Simulation summary

crystal; symmetry; system; theory; remark; result
orthorhombic LaMnInSe3; Pnma; -; r2SCAN+rVV10; -; separation of the two highest valence bands in the VBM spin channel 0.08 eV
monoclinic BiRuTe; P2_1/c; -; r2SCAN meta-GGA; -; "E_hull 0.0 meV atom⁻¹; cohesion energy 3.84 eV/atom; theoretical density 10.26 g/cc; formation energy with SOC -0.181 eV/atom"
monoclinic SrAg2RhF8; P2/m; -; r2SCAN meta-GGA; -; "rms displacement u_rms of Rh along [100] at T = 298 K 0.095 angstrom; rms displacement u_rms of Rh along [010] at T = 298 K 0.083 angstrom; rms vibrational amplitude of rhodium in the c direction at 298 K 0.092 angstrom; rms displacement u_rms of F along [100] at T = 298 K 0.136 angstrom; rms displacement u_rms of F along [010] at T = 298 K 0.121 angstrom; rms vibrational amplitude of fluorine in the c direction at 298 K 0.125 angstrom"
ZrS3 monolayer/Ca2N interface; -; -; r2SCAN+rVV10; the sheet didn't stay whole; "work of adhesion W_adh for rigid separation 3.242 J m⁻²; vertical separation dz at the interface 2.329 angstrom; contact work function 3.624 eV; vacuum level (VL) shift due to the added sheet 1.442 eV"
monoclinic ordered Mg0.5Zn1.5Pd; C2/m; -; r2SCAN meta-GGA; -; "abs. cross section per particle volume (small sphere in water, 400–700 nm) 23 μm²/μm³; abs. cross section per particle volume (small sphere in water, 700–1350 nm) 2.9 μm²/μm³"
monoclinic C6H6NO6P; P2_1; -; r2SCAN+rVV10; -; "principal EFG component Vzz at the P site 2.66 ×10²¹ V/m²; EFG asymmetry (P) 0.51; principal EFG component Vzz at the N site -2.45 ×10²¹ V/m²; EFG asymmetry (N) 0.09; N NQCC (absolute value) 1.21 MHz; highest nuclear quadrupole resonance frequency of nitrogen 0.937 MHz"
hexagonal BaGaAsO; P6_3mc; at a temperature of 300 K; r2SCAN meta-GGA; -; "cubic anharmonic force as a percentage of the harmonic force at classical thermal displacements 20; percent of heat-carrying phonon scattering due to four-phonon processes 8; coherences' conductivity κC as a percentage of total lattice thermal conductivity 1"
orthorhombic ordered ZrGa1.5Al1.5; Pmmm; -; r2SCAN meta-GGA; -; "unscreened Drude plasma energy 6.38 eV; minimum unscreened ħω_p over polarizations 6.08 eV; lowest plasmon energy 15.58 eV; Q_LSP (−ε′/ε″) at 633 nm 0.17; solar absorptivity of the opaque material 35 %; VLT (10 nm film) 29 %"
tetragonal B2CSe; I-42d; -; HSE06 hybrid DFT; -; calculated band gap 1.59 eV
orthorhombic TiNiSi2; Pmn2_1; -; HSE06 hybrid DFT; -; calculated band gap 0.00 eV
Au9CuAg2; Cmmm; at 8 GPa; r2SCAN meta-GGA; -; volume per atom 16.2 Å3/atom
rutile-type ZnF2; -; -; r2SCAN0; -; "high-frequency dielectric constant 2.24; frequency of the softest optical mode at the Brillouin-zone center 66 cm⁻¹; highest zone-centre vibrational frequency including the LO shift 538 cm⁻¹"